Calculated properties

| crystal | space group | theory | remark | result |
|---|---|---|---|---|
| Yb2FeAl3 | R-3m | r²SCAN | - | local magnetic moment on Yb -0.04 μ_B; local magnetic moment on Fe 2.85 μ_B; local magnetic moment on Al -0.04 μ_B |
| tetragonal KCdSb | P4/nmm, #129 | r2SCAN + SOC | The undoped crystal's own electrons and holes change the coefficient by 10 μV/K or more up to 10²⁰ per cm³ at 300 K, up to 10²⁰ at 600 K and up to 10²⁰ at 900 K, and the second set's often at heavier doping and lower temperature too. Those values, of which some even have their sign reversed, hang on the gap, and on giving electrons and holes the same relaxation time. r2SCAN usually makes a gap too narrow. HSE06 gives these bands a gap of 0.14 eV | Seebeck coefficient at zero doping and 300 K with 1/τ(E) ∝ DOS(E) -120 μV K⁻¹; Seebeck coefficient at zero doping and 600 K with 1/τ(E) ∝ DOS(E) -111 μV K⁻¹; Seebeck coefficient at zero doping and 900 K with 1/τ(E) ∝ DOS(E) -103 μV K⁻¹ |
| monoclinic Ti4V2Ga3 | C2/m, #12 | r²SCAN | - | plasma frequency 1.93 eV; square root of the mean-square Fermi velocity 1.72 ×10⁵ m/s; product of electrical resistivity ρ and carrier mean free path λ 25.9 ×10⁻¹⁶ Ω m²; minimum plasma energy ħω_p 1.32 eV; maximum plasma frequency 2.68 eV; ρλ along the most favorable axis 15.4 ×10⁻¹⁶ Ω m² |
| orthorhombic RbAg2PSe4 | I222, #23 | r2SCAN + SOC | - | magnitude of the valence-band spin splitting 0.00 meV; CB spin splitting 0.00 meV |
| CeAgBiS4 | Imma | r2SCAN+rVV10 | - | hydrostatic pressure coefficient of the energy gap 0.2 meV/GPa; calculated change in band gap per unit volumetric strain -0.01 eV; calculated hydrostatic deformation potential of the lowest direct gap (dE/d ln V) -0.09 eV; bulk modulus of elasticity 59.6 GPa |
| Ti-terminated Ti2AlN(0001) (211 MAX type)/Pd(111) interface | - | r2SCAN+rVV10 | this method failed its lab check | work of separation 5.72 J/m2; work of adhesion Wad (at most 2γ_metal) 3.78 J/m2; contact angle 0 deg |
| monoclinic Ti2AsTe6 | C2/m, #12 | r2SCAN+rVV10 | - | small-sphere absorption in water over the 400–700 nm range 11 μm²/μm³; small-sphere absorption in water over the 700–1350 nm range 7.0 μm²/μm³ |
| hexagonal Y2PdSb2 | P6_3mc, #186 | r2SCAN+rVV10 | - | 450 nm reflectance 42 %; 550 nm reflectance 44 %; 633 nm reflectance 49 %; 650 nm reflectance 49 % |